Computed values

PbGeS₂ (space group P1̄)
functional: HSE06 hybrid DFT
calculated band gap: 1.52 eV

HfZr₂(112̄2) surface (space group P6̄m2)
functional: r2SCAN meta-GGA
surface energy γ: 1.84 J/m²

ScTc₃C (space group Pm3̄m), wavelength: 450, thickness: 10
functional: DFT (PBEsol)
minimum plasma frequency over polarization directions: 5.01 eV
R(450 nm): 59 %
localised surface plasmon Q factor (−ε_1/ε_2) for 450 nm light: 0.00
CIELAB L*: 75
redness (a*): -2
yellowness (b*): -10

Ni₂TeSe₃ (space group P2₁), spin-paired calculation
functional: r2SCAN meta-GGA
enthalpy of formation: -0.21 eV/atom

rock-salt niobium carbide (space group Fm3̄m)
functional: r2SCAN+rVV10
crystallographic density D_x: 7.78 g/cm³
energy relative to competing phases: -5 meV per atom
cohesive energy E_c: 7.91 eV/atom
DOS(E_F): 0.35 per eV per atom
expt.: density 7.85 g/cm³ (face-centred cubic), cohesive energy 8.25 eV per atom (NaCl type)

MnTcO₃ (space group R3̄), u: 4.2, double counting: following, kelvin: 600
functional: PBEsol+DMFT at 600 K with U = 4.2 eV
relative DMFT spectral weight of the magnetic ions at the poorer gap edge (taken as 0 for no gap or a gap set by a wide band): 65 %

In₂Ti₅N₄ (space group R3̄m)
functional: r2SCAN meta-GGA
magnetic moment: 0.00 μ_B/atom

BaCaHfTiO₆ (space group I4̄), -4.5% (001) biaxial strain
functional: DFT-LDA
lattice parameter a: 5.303 Å
c: 8.321 Å
crystallographic density D_x: 7.094 g/cm³
mean nearest-neighbor separation: 2.052 Å
shortest Ti–X distance (X in the first shell): 1.884 Å
d_max from Ti to its first coordination shell: 2.056 Å

HSi2O3Cl (space group P3)
functional: optB86b-vdW
volume: 18.2 Å³ per atom

La₅Ge₃ (space group P6₃/mcm)
functional: r2SCAN meta-GGA
volume: 30.7 Å³ per atom

Hg (mercury) (space group Fd3̄m)
functional: DFT (PBE)
magnetic moment: 0.00 μ_B/atom

NiCuAl (space group Imm2)
functional: r2SCAN meta-GGA
density of states within about 0.2 eV of the Fermi energy: 0.438 states/eV per atom
Fermi velocity averaged over the Fermi surface: 6.520 10⁵ m/s

CsGeF₃ (space group R3m)
functional: HSE06 hybrid DFT
calculated smallest direct band-gap energy E_g,dir: 4.90 eV

rock-salt SrSe (space group Fm-3m)
functional: HSE06@PBE
calculated direct gap E_g,dir: 3.725 eV
expt.: smallest direct gap 4.47 eV (NaCl type, single crystal, 2 K, direct gap at X point)

MgSnS2 (space group P4/mmm), (110) surface, 5.6 Å film
functional: PET-OMAD-S (machine-learned potential)
surface energy γ: 0.22 J/m²

Ti₆PtAlN₂ (space group Fm3̄m)
functional: r2SCAN meta-GGA
enthalpy of formation: -1.19 eV/atom